r2SCAN gives PdGeS [Pca2₁, #29] a closest Ge–S contact distance of 2.30 angstrom and a closest Pd–Ge contact distance of 2.47 angstrom.

r2SCAN gives LiCuPdCl6 [P42nm] a closest Cu–Cl contact distance of 2.29 angstrom, a closest Pd–Cl contact distance of 2.32 angstrom and a closest Li–Cl contact distance of 2.42 angstrom.

r²SCAN+U predicts that double perovskite La₂CoRuO₆ has a closest Ru–O contact distance of 1.95 angstrom, a closest Co–O contact distance of 2.08 angstrom and a closest La–O contact distance of 2.42 angstrom.